Simulation summary

When V_Sb (q = 0) in NbFeSb [F-43m, #216] (under antimony-rich conditions) is calculated with r²SCAN, the unrelaxed formation energy is 6.37 eV.
When Fr4InSbCl12 [P4/mmm, #123] is calculated with r²SCAN+rVV10, the volume is 31.5 Å³ per atom.
We ran r²SCAN+rVV10 on C10H8N2O3S [P-1, #2] and found that its energy above hull is 236 meV/atom, its cohesive energy is 5.11 eV/atom and its density is 1.74 g/cm³.
When Cd4SbP3 [Pc, #7] (temperature: 600, bands: hse06, carriers: holes, doping: 19) is calculated with perturbation theory (r²SCAN), the electronic permittivity, as AMSET was given it is 15.7.
We ran r²SCAN with spin–orbit coupling on RbKHgBr4 [P21/m] and found that its r2SCAN gap with the coupling is 2.67 eV.
When CuGa3P2Se2 [P-4m2, #115] is calculated with r²SCAN, the magnetic moment is 0.00 μB per atom.
We ran r²SCAN+U on h-YbMnO3 and found that its effective density of valence states at 300 K is 6.7e+20 per cm³, its distance to the next valence band of its spin is 0.00 eV and its distance to the valence top of the other spin is 0.02 eV.
We ran r²SCAN+U on Ga4VO8 [C2/m, #12] and found that its formation energy is -2.24 eV per atom.
We ran GGA-PBEsol on SrCo2As2 [I4/mmm, #139] and found that its volume is 17.4 Å³ per atom.
We ran r²SCAN on the (201) surface of In4GeSe4 [Pa-3] and found that its surface energy is 0.55 J/m².
We ran r²SCAN on SrPdPt3B [P6/mmm, #191] (remark: metallic, and in good metals electrons carry most of the heat) and found that its bulk over shear modulus is 2.65, its longitudinal sound speed is 4.26 km/s, its transverse sound speed is 2.14 km/s, its mean sound speed is 2.40 km/s, its Debye temperature is 279 K and its minimum lattice thermal conductivity is 0.73 W/(m K).
When F_O in KNaSmTaO5 [P4/nmm, #129] (crystallographic position 8j, x/a = 0.02, y/b = 0.02, z/c = 0.67) is calculated with r²SCAN with HSE06 band edges (remark: further charges may be stable), the emission width at 300 K (hole capture at charge 0) is 0.78 eV.
When CsAlTe3 [P2_1/c, #14] is calculated with r²SCAN+rVV10, the electron mass (along b) is 1.6 m_e, the electron mass (at 19° from the normal to the bc plane) is 1.7 m_e and the electron mass (at 19° from c) is 4.9 m_e.
We ran PET-OMat-S (machine-learned potential) on BaSrRhGe [R3m, #160] (ε_biax = -1% in the (0001) plane) and found that its volume is 35.3 Å³ per atom.
When Au2CuSn3 [C2/m, #12] is calculated with r²SCAN, the density of states within about 0.4 eV of the Fermi level is 0.351 states/eV per atom.
We ran GGA-PBEsol on Gd2MnFe2 [Immm, #71] and found that its longest distance from Gd to its first shell of neighbours is 3.294 Å.
When Ba2HfS4 [Pnma] is calculated with r²SCAN+rVV10, the nearest neighbours (Hf–S) is 2.34 Å and the nearest neighbours (Ba–S) is 3.08 Å.
We ran GGA-PBEsol on Pd8Te [I4/mmm, #139] (+1.5% [110] uniaxial strain) and found that its computed band gap is 0.00 eV.
We ran r²SCAN on SrTiPt [P4/nmm, #129] and found that its unscreened plasma energy of free electrons is 3.32 eV, its least unscreened plasma energy over polarisations is 1.39 eV, its lowest plasmon is 10.83 eV, its sunlight absorbed by an opaque piece is 54 %, its daylight through a 10 nm film is 36 % and its width of hyperbolic range is 0.00 eV.
We ran r²SCAN on Pd2Pt4Ag [C2/m] and found that its interband ε2 (3 eV) is 10 and its interband ε2 (5 eV) is 4.6.
We ran HSE on Ca27Po2S25 [Immm] and found that its computed band gap with spin-orbit coupling is 2.23 eV.
We ran r²SCAN on scheelite-type NaReO4 and found that its shear modulus is 16.1 GPa, its Young's modulus is 41.4 GPa, its Poisson ratio is 0.29, its density is 5.49 g/cm³, its hydrostatic bulk modulus is 32.3 GPa and its universal anisotropy index is 0.13. Measurements on NaReO4 (I41/a) find a density of 5.39 g/cm³ (298 K).
When holes in Na3As [P63/mmc] is calculated with r²SCAN with spin–orbit coupling (remark: The undoped crystal's own electrons and holes change the coefficient by 10 μV/K or more up to 10¹⁸ per cm³ at 600 K and up to 10¹⁹ at 900 K, and the second set's often at heavier doping and lower temperature too. Those values, of which some even have their sign reversed, hang on the gap, and on giving electrons and holes the same relaxation time. r2SCAN usually makes a gap too narrow. HSE06 gives these bands a gap of 0.66 eV), the Seebeck coefficient at 900 K (doping 1e+18 per cm³) is -236 μV/K, the Seebeck coefficient at 900 K (doping 1e+19 per cm³) is 422 μV/K, the Seebeck coefficient at 900 K (doping 1e+20 per cm³) is 390 μV/K and the Seebeck coefficient at 900 K (doping 1e+21 per cm³) is 208 μV/K.
We ran HSE on K2Se [Pnma, #62] and found that its computed band gap is 2.86 eV.